DFT results

Sn2Ge7Si [Cm]; PBEsol; unit-cell volume (20 atoms): 493.1 Å³
trigonal Li3YAs2 [#164]; PBEsol; cell volume V (6 atoms): 102.0 Å³; volume per atom: 16.99 Å³
tetragonal Ti3Mo4 [#139]; optPBE-vdW; unit cell volume: 226.1 Å³; number of formula units Z: 2
trigonal WTi3Se5TeS2 [#156]; GFN1-xTB (tight binding) (remark: doubtful: it relaxed to a cell whose proportions differ from the given one's by over 8%); volume of the unit cell: 220.3 Å³; number of formula units Z: 1; volume per atom: 18.36 Å³
trigonal TaV2W3C3 [#156]; r2SCAN; cell volume (Z = 1): 109.2 Å³; volume per atom: 12.13 Å³
triclinic NaFeAsO4 [#1]; r²SCAN+U; unit cell volume: 195.4 Å³; number of formula units Z: 2
rock-salt scandium monoselenide [#225]; LDA; unit cell volume: 152.6 Å³; number of formula units Z: 4; volume per atom: 19.07 Å³
wurtzite gallium mononitride; revPBE+D3(BJ); unit cell volume (Z = 2): 46.26 Å³